Computed values

r²SCAN+rVV10 predicts that BiCu2InSe4 (space group I-42m) has a vib. entropy (50 K) of 74.4 J/(mol K), a vib. entropy (100 K) of 159.2 J/(mol K), a vib. entropy (200 K) of 276.8 J/(mol K), a vib. entropy (298 K) of 352.0 J/(mol K), a vib. entropy (600 K) of 488.8 J/(mol K) and a vib. entropy (1000 K) of 590.4 J/(mol K). r2SCAN meta-GGA predicts that Er3FeSi3 (space group C2/m) has a convex hull distance ΔE_hull of 3 meV/atom, a Fermi-level density of states of 0.47 per eV per atom, an unenhanced Sommerfeld coefficient γ of 7.70 mJ/(mol K²), a crystallographic density Dx of 7.88 g/cc and a total magnetic moment μ_tot excluding 4f electrons of 0.00 μB per formula unit. r2SCAN meta-GGA predicts that Cu8Ge3 (space group C2/m) has a convex hull distance ΔE_hull of 62 meV/atom, a cohesive energy of 3.83 eV atom⁻¹, a Fermi-level density of states of 0.31 per eV per atom, an unenhanced Sommerfeld coefficient γ of 8.1 mJ/(mol K²) and a crystallographic density Dx of 8.72 g/cc. r²SCAN+rVV10 predicts that amorphous Hf91Zr9 oxynitride with 46% N (remark: a learned potential made the glass) has a phonon entropy at 300 K of 2.50 k_B per atom and a zero-point energy of 67.5 meV/atom. r2SCAN meta-GGA predicts that Y3Ir3Al (space group Cmcm) has a convex hull distance ΔE_hull of 4 meV/atom, a cohesive energy of 6.29 eV atom⁻¹, a Fermi-level density of states of 0.53 per eV per atom, an unenhanced Sommerfeld coefficient γ of 8.68 mJ/(mol K²), a crystallographic density Dx of 10.01 g/cc and a heat of formation with spin-orbit effects included of -0.944 eV atom⁻¹. r2SCAN meta-GGA gives Sr2MgAl (space group P4/mmm) a convex hull distance ΔE_hull of 87 meV/atom, a cohesive energy of 2.31 eV atom⁻¹, a Fermi-level density of states of 0.70 per eV per atom, an unenhanced Sommerfeld coefficient γ of 6.60 mJ/(mol K²) and a crystallographic density Dx of 2.79 g/cc. PET-MAD, harmonic, on a structure that the potential relaxed and DFT didn't predicts that Pb7C2 (space group P21/m) has an upper edge divided by lower edge of the lowest-frequency gap in the phonon spectrum computed with a machine-learning force field (1 without a gap) of 1, a zero-point energy from a machine-learned potential of 44.3 meV/atom and a MLIP vibrational entropy S_vib at 298 K of 466.2 J/(mol K). r2SCAN meta-GGA gives ordered Ca2Ga0.5Al0.5 (space group F-43m) a convex hull distance ΔE_hull of 39 meV/atom, a cohesive energy of 2.74 eV atom⁻¹, a Fermi-level density of states of 0.34 per eV per atom, an unenhanced Sommerfeld coefficient γ of 2.40 mJ/(mol K²) and a crystallographic density Dx of 2.31 g/cc. r²SCAN+rVV10 gives BaIrSb2 (space group Cmcm) a convex hull distance ΔE_hull of 0.0 meV/atom, a cohesive energy of 4.64 eV atom⁻¹, a Fermi-level density of states of 0.37 per eV per atom, an unenhanced Sommerfeld coefficient γ of 3.48 mJ/(mol K²), a crystallographic density Dx of 8.80 g/cc and a heat of formation with spin-orbit effects included of -0.778 eV atom⁻¹. r2SCAN meta-GGA gives Au13Al5 (space group C2/m) a convex hull distance ΔE_hull of 52 meV/atom, a cohesive energy of 3.70 eV atom⁻¹, a Fermi-level density of states of 0.26 per eV per atom, an unenhanced Sommerfeld coefficient γ of 11.2 mJ/(mol K²), a crystallographic density Dx of 14.73 g/cc and a heat of formation with spin-orbit effects included of -0.239 eV atom⁻¹. a learned potential, harmonic, on a structure that the potential relaxed and DFT didn't gives AlTa3N6 (space group C2/m) an upper edge divided by lower edge of the lowest-frequency gap in the phonon spectrum computed with a machine-learning force field (1 without a gap) of 1, a zero-point energy from a machine-learned potential of 78.4 meV/atom and a MLIP vibrational entropy S_vib at 298 K of 175 J/(mol K). r2SCAN meta-GGA predicts that Sc4CuGaO (space group Cmcm) has a convex hull distance ΔE_hull of 94 meV/atom, a cohesive energy of 4.84 eV atom⁻¹, a Fermi-level density of states of 0.08 per eV per atom, an unenhanced Sommerfeld coefficient γ of 1.33 mJ/(mol K²) and a crystallographic density Dx of 4.40 g/cc. r2SCAN meta-GGA predicts that VIr3 (space group Pm-3m) has a vib. entropy (50 K) of 9.6 J/(mol K), a vib. entropy (100 K) of 41.2 J/(mol K), a vib. entropy (200 K) of 95.6 J/(mol K), a vib. entropy (298 K) of 132.4 J/(mol K), a vib. entropy (600 K) of 200.4 J/(mol K) and a vib. entropy (1000 K) of 250.8 J/(mol K). PET-MAD, harmonic, on a structure that the potential relaxed and DFT didn't predicts that Ag2Hg2GeO5 (space group C2) has an upper edge divided by lower edge of the lowest-frequency gap in the phonon spectrum computed with a machine-learning force field (1 without a gap) of 1.06, a zero-point energy from a machine-learned potential of 50.8 meV/atom and a MLIP vibrational entropy S_vib at 298 K of 303 J/(mol K). r²SCAN+rVV10 gives BiCdO2Cl (space group P2_1/m) an isochoric heat capacity CV at T = 50 K of 36.0 J/(mol K), an isochoric heat capacity CV at T = 100 K of 65.5 J/(mol K), an isochoric heat capacity CV at T = 200 K of 95.5 J/(mol K), an isochoric heat capacity CV at T = 298 K of 108.5 J/(mol K), an isochoric heat capacity CV at T = 600 K of 120.0 J/(mol K) and an isochoric heat capacity CV at T = 1000 K of 123.0 J/(mol K). r2SCAN meta-GGA gives Y2Ag2Au (space group I4/mmm) a convex hull distance ΔE_hull of 35 meV/atom, a cohesive energy of 4.02 eV atom⁻¹, a Fermi-level density of states of 0.54 per eV per atom, an unenhanced Sommerfeld coefficient γ of 6.35 mJ/(mol K²), a crystallographic density Dx of 8.93 g/cc and a heat of formation with spin-orbit effects included of -0.548 eV atom⁻¹.